Simulation summary

Ag$_2$RbAsCl$_8$ (P$\bar{1}$) / r2SCAN+rVV10 / Ag 4d partial density of states at the Fermi level per eV per Ag atom 0.18 / As 4s partial density of states at the Fermi level per eV per As atom 0.092 / As 4p partial density of states at the Fermi level per eV per As atom 0.021 / Cl 3p partial density of states at the Fermi level per eV per Cl atom 0.13
ZrHfCa$_2$P$_4$ (P2/m) / DFT (r2SCAN) / average Ca Bader charge 1.42 e / average Hf Bader charge 1.98 e / average Zr Bader charge 1.93 e / average P Bader charge -1.69 e
Al$_2$In$_2$ScN$_5$ (R3m), R3m ordered phase, 40% dissimilar pairs / DFT-PBEsol / mean atomic volume 13.1 Å³/atom
NbKS$_2$ (P6$_3$/mmc) / DFT (r2SCAN) / average second-order on-site IFC of K atoms 50 N/m / average second-order on-site IFC of Nb atoms 291 N/m / average second-order on-site IFC of S atoms 165 N/m
Sc3Si5 on SiGe(110) / r2SCAN with HSE06 band edges / electron Schottky barrier 0.68 eV / hole Schottky barrier 0.36 eV
LiO$_8$ (R$\bar{3}$m) / r2SCAN+rVV10 / per-axis rms displacement of Li atoms from equilibrium at 298 K 0.156 Å / per-axis rms displacement of O atoms from equilibrium at 298 K 0.166 Å
Ag2FeAlO4 (P-3m1) / r2SCAN+U / mean atomic volume 11.7 Å³/atom
VLi$_2$K$_3$F$_8$ (P$\bar{3}$m1) / r2SCAN+U / calculated E$_g$ 1.79 eV
Ga$_6$InP$_5$As$_2$ (R3m) / DFT-PBEsol / ΔE$_f$ -0.33 eV atom⁻¹
Fe4Al3 (I4/mmm) / DFT (r2SCAN) / ΔE$_f$ -0.19 eV atom⁻¹
MoTmO$_4$Cl (C2/m) / DFT (r2SCAN) / specific heat c$_v$ at 298 K 0.376 J g⁻¹ K⁻¹
ScNiF$_6$ (R$\bar{3}$), for T = 600 K / r2SCAN+U / phonon frequency at 50% of cumulative κ$_{lat}$ (grain size 100 nm) 83 cm-1 / phonon frequency at 90% of cumulative κ$_{lat}$ (grain size 100 nm) 351 cm-1